* tetragonal Na2K2TeS (P4mm, #99): r²SCAN+rVV10 shifted to the HSE06 gap ordinary refractive index at 589 nm 2.05, index of refraction along c at a wavelength of 589 nm 2.09